Computed values

Co₄FePd in P2/m | PBEsol+SOC (remark: another spin order may be lower) | magnetic moment 9.79 μB per formula unit
N₂VW in P4/mmm | r2SCAN+rVV10 (remark: another spin order may be lower) | magnetic moment 1.40 μB per formula unit
tetragonal Mo5Si3 in I4/mcm | revPBE | magnetic moment 0.00 μB per formula unit
Co₃Rh in Cmmm | DFT (r2SCAN) (remark: another spin order may be lower) | magnetic moment 6.68 μB per formula unit
FeRh5Ga4 in P4/mmm | r2SCAN+rVV10 (remark: other calculations of this phase find no net moment) | magnetic moment 4.30 μB per formula unit
BaGaN₃Th in C2/c | r2SCAN+rVV10 | magnetic moment 0.00 μB per formula unit
GdSnC in P4/nmm | DFT (r2SCAN) (remark: another spin order may be lower) | magnetic moment 6.79 μB per formula unit
Ca2CeAgS4 in P2/m | hybrid DFT (HSE06) (remark: another spin order may be lower) | magnetic moment 1.00 μB per formula unit
Rb2CuCl3 in Pnma | HSEsol | magnetic moment 0.00 μB per formula unit
CsGeHfN₃Sc₃ in Cmcm | DFT (r2SCAN) (remark: the magnetic order is undecided) | magnetic moment 0.38 μB per formula unit
CLiN in Pnma | DFT (r2SCAN) | magnetic moment 0.00 μB per formula unit
Na2BiInS4 in P2/c | DFT (r2SCAN) | magnetic moment 0.00 μB per formula unit
kagome LuMn6Sn6 in P6/mmm | WC (remark: other calculations of this phase find no net moment) | magnetic moment 13.25 μB per formula unit
MgSc₂Zr₄ in Cmmm | DFT (r2SCAN) | magnetic moment 0.76 μB per formula unit
Li₆N₄Os in P4₂/nmc | DFT (PBEsol) | magnetic moment 0.00 μB per formula unit
Cu₂HgRuSe₄ in P2₁ | r2SCAN+rVV10 | magnetic moment 0.00 μB per formula unit
La₅Si₃ in I4/mcm | PBE0 | magnetic moment 0.00 μB per formula unit
HgSc5Cr5F30 in Amm2 | r2SCAN+U | magnetic moment 0.00 μB per formula unit
FeN₆P₃ in P4₂/nmc | r2SCAN+rVV10 | magnetic moment 0.00 μB per formula unit
NiScSn in P6̄2m | DFT (r2SCAN) | magnetic moment 0.00 μB per formula unit
NiO₃Sr in R3̄m | DFT (r2SCAN) | magnetic moment 0.00 μB per formula unit
Mo₃W in Fm3̄m | DFT (r2SCAN) | magnetic moment 0.00 μB per formula unit
NpO₆Rb₂Zr in Fm3̄m | r2SCAN+U | magnetic moment 0.00 μB per formula unit
Ag₅Mn in Amm2 | hybrid DFT (HSE06) (remark: not the ground state) | magnetic moment 4.57 μB per formula unit